First-principles data

Formula & Space group & Theory & Result \\
\hline
rhombohedral Ac2IrBr & #166 & r²SCAN+rVV10 & quadrupole asymmetry parameter for actinium 0.00; Br-site Vzz 1.95 ×10²¹ V/m²; quadrupole asymmetry parameter for bromine 0.00; magnitude of CQ(Br) 14.5 MHz; highest nuclear quadrupole resonance frequency of bromine 7.27 MHz \\
tetragonal Ta2NbMo & #123 & r2SCAN & quadrupole asymmetry parameter for molybdenum 0.00; magnitude of CQ(Mo) 0.498 MHz; highest nuclear quadrupole resonance frequency of molybdenum 0.149 MHz \\
hexagonal CoPt3 & #187 & r2SCAN & quadrupole asymmetry parameter for cobalt 0.00 \\
tetragonal La5AlGe2 & #140 & r2SCAN & quadrupole asymmetry parameter for aluminum 0.00; Ge-site Vzz 9.40 ×10²¹ V/m²; quadrupole asymmetry parameter for germanium 0.24; magnitude of CQ(Ge) 44.5 MHz; highest nuclear quadrupole resonance frequency of germanium 7.39 MHz \\
tetragonal Pt8Si & #139 & r2SCAN & quadrupole asymmetry parameter for silicon 0.00 \\
tetragonal Li2HfZrIr2Ge2 & #115 & r2SCAN & quadrupole asymmetry parameter for zirconium 0.00; magnitude of CQ(Zr) 1.46 MHz; highest nuclear quadrupole resonance frequency of zirconium 0.439 MHz \\
LaAu3Sc4O12 & Im-3 & r2SCAN & quadrupole asymmetry parameter for oxygen 0.11; magnitude of CQ(O) 7.31 MHz; highest nuclear quadrupole resonance frequency of oxygen 2.19 MHz \\
cubic Sr2MnSnO6 & #225 & r²SCAN+U & quadrupole asymmetry parameter for tin 0.00; O-site Vzz 11.1 ×10²¹ V/m²; quadrupole asymmetry parameter for oxygen 0.00; magnitude of CQ(O) 6.85 MHz; highest nuclear quadrupole resonance frequency of oxygen 2.05 MHz \\